Computed values

Within GGA-PBEsol, Mn2PtNi9 (P-3m1) is found to have a unit-cell volume of 133.6 Å³ and a number of atoms in the cell of 12.
Within GGA-PBEsol, Ca3PdGa3Ge2 (P-62m) is found to have a unit-cell volume (9 atoms) of 178.2 Å³.